DFT results

When Ba10CaY4Cu15O35 in P-1 is calculated with r²SCAN, the energy above the convex hull is 15 meV per atom, the cohesive energy is 5.04 eV per atom, the DOS at the Fermi level is 0.22 per eV per atom, the γ_band is 33.1 mJ/(mol K²) and the theoretical density is 6.35 g/cm^3. In the lab, Y0.8Ca0.2Ba2Cu3O7 (alloy, Pmmm) shows a Sommerfeld coefficient of 25 mJ/(mol K²) (normal state, overdoped, heat capacity).
When La2Pd3ZnP4 in P-4m2 is calculated with r²SCAN, the energy above the convex hull is 85 meV per atom, the cohesive energy is 4.51 eV per atom, the DOS at the Fermi level is 0.37 per eV per atom, the γ_band is 8.6 mJ/(mol K²) and the theoretical density is 7.19 g/cm^3.
We ran r²SCAN+U on K2CuCoF6 in P4/mmm and found that its energy above the convex hull is 15 meV per atom, its DOS at the Fermi level is 0.10 per eV per atom, its γ_band is 2.4 mJ/(mol K²) and its theoretical density is 3.96 g/cm^3.
We ran r²SCAN on CeOs₂B₂ in Fddd, #70 and found that its energy above the convex hull is 0.0 meV per atom, its cohesive energy is 7.05 eV per atom, its DOS at the Fermi level is 0.89 per eV per atom, its γ_band is 10.50 mJ/(mol K²), its theoretical density is 12.07 g/cm^3 and its formation energy with SOC is -0.527 eV per atom.
When Ti₄VPd in C2/m, #12 is calculated with r²SCAN, the energy above the convex hull is 0.0 meV per atom, the cohesive energy is 4.82 eV per atom, the DOS at the Fermi level is 0.64 per eV per atom, the γ_band is 9.00 mJ/(mol K²) and the theoretical density is 5.98 g/cm^3.
When CuGa2Se4 in I-42m is calculated with r²SCAN, the energy above the convex hull is 35 meV per atom, the cohesive energy is 3.36 eV per atom, the DOS at the Fermi level is 0.57 per eV per atom, the γ_band is 9.31 mJ/(mol K²) and the theoretical density is 5.27 g/cm^3.
We ran r²SCAN+U+rVV10 on CsCu₂NiBr₈ in C2/m, #12 and found that its energy above the convex hull is 130 meV per atom, its DOS at the Fermi level is 0.33 per eV per atom, its γ_band is 9.4 mJ/(mol K²) and its theoretical density is 4.32 g/cm^3.
We ran r²SCAN on Mg5NiAg in P4/mmm and found that its energy above the convex hull is 84 meV per atom, its cohesive energy is 2.34 eV per atom, its DOS at the Fermi level is 0.42 per eV per atom, its γ_band is 6.93 mJ/(mol K²) and its theoretical density is 3.55 g/cm^3.